Computed values

Within r2SCAN meta-GGA, HfPd12Al3 [P4/mmm] is found to have an energy above the convex hull of 32 meV per atom, a cohesive energy E_c of 4.83 eV per atom, a N(E_F) of 0.62 per eV per atom, a Sommerfeld parameter γ from the bare DOS at E_F of 23.4 mJ/(mol K²), a density ρ of 10.74 g cm⁻³ and an E_form (SOC) of -0.681 eV per atom. Cr4SbSe8 [R-3m] was studied in r2SCAN meta-GGA, where its energy above the convex hull equals 72 meV per atom, its cohesive energy E_c equals 3.46 eV per atom, its N(E_F) equals 0.40 per eV per atom, its Sommerfeld parameter γ from the bare DOS at E_F equals 12.3 mJ/(mol K²), its density ρ equals 5.29 g cm⁻³ and its E_form (SOC) equals -0.632 eV per atom. Within r2SCAN meta-GGA, Ni2Ti3 [Pmmm] is found to have an energy above the convex hull of 52 meV per atom, a cohesive energy E_c of 4.95 eV per atom, a N(E_F) of 0.97 per eV per atom, a Sommerfeld parameter γ from the bare DOS at E_F of 11.45 mJ/(mol K²) and a density ρ of 6.15 g cm⁻³. Within r2SCAN meta-GGA, Ce8C4O3 [C2/m] is found to have an energy above the convex hull of 20 meV per atom, a cohesive energy E_c of 6.15 eV per atom, a N(E_F) of 0.96 per eV per atom, a Sommerfeld parameter γ from the bare DOS at E_F of 33.9 mJ/(mol K²) and a density ρ of 7.49 g cm⁻³. Within r2SCAN meta-GGA, orthorhombic palladium monogermanide (PdGe) is found to have a mass-specific heat capacity at room temperature of 0.274 J/(g K) and an electronic part of the specific heat of 0.4 J/(mol K). Within PET-OMat, harmonic, at constant volume, on a structure that the potential relaxed and DFT didn't, MoIn2O5 [C2/c] is found to have a lattice specific heat C_v at 298 K (harmonic phonons, ML potential) of 158.4 J/(mol K). MgDy2Si2 [P4/mbm] was studied in r2SCAN meta-GGA, where its energy above the convex hull equals 0.0 meV per atom, its N(E_F) equals 0.29 per eV per atom, its Sommerfeld parameter γ from the bare DOS at E_F equals 3.45 mJ/(mol K²) and its density ρ equals 6.25 g cm⁻³. A (10-11) slab of Co4Rh [R-3m] (4.4 Å film) was studied in PBEsol+DMFT, where its electronic specific heat coefficient C_el/T equals 141.00 mJ/(mol K²). Within r2SCAN meta-GGA, Sc2RhCu [Fm-3m] is found to have an energy above the convex hull of 17 meV per atom, a cohesive energy E_c of 5.00 eV per atom, a N(E_F) of 0.60 per eV per atom, a Sommerfeld parameter γ from the bare DOS at E_F of 5.72 mJ/(mol K²) and a density ρ of 6.34 g cm⁻³. Zn2AuPt2 [P4/mbm] was studied in r2SCAN meta-GGA, where its energy above the convex hull equals 91 meV per atom, its cohesive energy E_c equals 3.96 eV per atom, its N(E_F) equals 0.26 per eV per atom, its Sommerfeld parameter γ from the bare DOS at E_F equals 3.05 mJ/(mol K²), its density ρ equals 15.42 g cm⁻³ and its E_form (SOC) equals -0.387 eV per atom. TlPr [Pm-3m] was studied in r2SCAN meta-GGA (remark: 4f levels left out), where its energy above the convex hull equals 0.0 meV per atom, its N(E_F) equals 0.61 per eV per atom, its Sommerfeld parameter γ from the bare DOS at E_F equals 2.88 mJ/(mol K²), its density ρ equals 9.54 g cm⁻³ and its E_form (SOC) equals -0.550 eV per atom. Within r2SCAN meta-GGA, MgGeB2O6 [C2/c] is found to have a S_vib(50 K) of 2 J/(mol K), a S_vib(100 K) of 15 J/(mol K), a S_vib(200 K) of 59 J/(mol K), a S_vib(298 K) of 107 J/(mol K), a S_vib(600 K) of 233 J/(mol K) and a S_vib(1000 K) of 347 J/(mol K). Within r2SCAN meta-GGA, Sr4RhSb [C2/c] is found to have an energy above the convex hull of 57 meV per atom, a cohesive energy E_c of 3.12 eV per atom, a N(E_F) of 0.37 per eV per atom, a Sommerfeld parameter γ from the bare DOS at E_F of 5.16 mJ/(mol K²), a density ρ of 4.38 g cm⁻³ and an E_form (SOC) of -0.593 eV per atom. MoBaSbO6 [P312] was studied in r2SCAN+U, where its S_vib(50 K) equals 22.5 J/(mol K), its S_vib(100 K) equals 61.2 J/(mol K), its S_vib(200 K) equals 134.1 J/(mol K), its S_vib(298 K) equals 195.3 J/(mol K), its S_vib(600 K) equals 329.4 J/(mol K) and its S_vib(1000 K) equals 439.2 J/(mol K). Within PBEsol+DMFT, BaVS3 [Pm-3m] is found to have an electronic specific heat coefficient C_el/T of 8.660 mJ/(mol K²). Within r2SCAN+rVV10, Sn0.53In0.47O1.77 glass (remark: a learned potential made the glass) is found to have a S_vib(300 K) of 2.50 k_B per atom and a zero-point energy per atom of 65.2 meV per atom. Cr2Zr2Si2C [C2/m] was studied in r2SCAN meta-GGA, where its energy above the convex hull equals 68 meV per atom, its cohesive energy E_c equals 5.63 eV per atom, its N(E_F) equals 0.42 per eV per atom, its Sommerfeld parameter γ from the bare DOS at E_F equals 7.00 mJ/(mol K²) and its density ρ equals 5.83 g cm⁻³. Y4GeP3 [Pm-3m] was studied in r2SCAN meta-GGA, where its energy above the convex hull equals 77 meV per atom, its cohesive energy E_c equals 5.39 eV per atom, its N(E_F) equals 0.27 per eV per atom, its Sommerfeld parameter γ from the bare DOS at E_F equals 5.20 mJ/(mol K²) and its density ρ equals 4.61 g cm⁻³. Within r2SCAN meta-GGA, güggenite (MgCu2O3) is found to have a S_vib(50 K) of 5.4 J/(mol K), a S_vib(100 K) of 24.6 J/(mol K), a S_vib(200 K) of 72.6 J/(mol K), a S_vib(298 K) of 115.8 J/(mol K), a S_vib(600 K) of 207.6 J/(mol K) and a S_vib(1000 K) of 281.4 J/(mol K). ordered Ta0.375Nb0.625 [P4/mmm] was studied in r2SCAN meta-GGA, where its energy above the convex hull equals 7 meV per atom, its cohesive energy E_c equals 7.00 eV per atom, its N(E_F) equals 1.40 per eV per atom, its Sommerfeld parameter γ from the bare DOS at E_F equals 3.29 mJ/(mol K²), its density ρ equals 11.59 g cm⁻³ and its E_form (SOC) equals 0.000 eV per atom. Within r2SCAN meta-GGA, La5Pd2Ge2 [Cmce] is found to have an energy above the convex hull of 95 meV per atom, a cohesive energy E_c of 4.74 eV per atom, a N(E_F) of 0.87 per eV per atom, a Sommerfeld parameter γ from the bare DOS at E_F of 18.45 mJ/(mol K²) and a density ρ of 6.98 g cm⁻³. In2Sr [Imma] was studied in r2SCAN meta-GGA, where its energy above the convex hull equals 25 meV per atom, its cohesive energy E_c equals 2.79 eV per atom, its N(E_F) equals 0.28 per eV per atom, its Sommerfeld parameter γ from the bare DOS at E_F equals 2.01 mJ/(mol K²) and its density ρ equals 5.88 g cm⁻³. SnNi6Ti [P4/mmm] was studied in r2SCAN meta-GGA, where its energy above the convex hull equals 4 meV per atom, its cohesive energy E_c equals 4.78 eV per atom, its N(E_F) equals 0.29 per eV per atom, its Sommerfeld parameter γ from the bare DOS at E_F equals 5.52 mJ/(mol K²), its density ρ equals 9.00 g cm⁻³ and its E_form (SOC) equals -0.296 eV per atom. Within r2SCAN+rVV10, amorphous Ta39Nb31Hf18Ge12 oxide (remark: a learned potential made the glass) is found to have a S_vib(300 K) of 2.41 k_B per atom and a zero-point energy per atom of 72.1 meV per atom.